DFT results

[DFT-r2SCAN] MgSrF4 (space group P2_1/c): Mg–F nearest-neighbor distance = 1.90 Å, Sr–F nearest-neighbor distance = 2.33 Å
[r²SCAN+SOC] Zn2AgMgTe4 (space group Ama2) (remark: doubtful: it includes the strain energy of another functional's geometry): enthalpy of formation = -0.50 eV atom⁻¹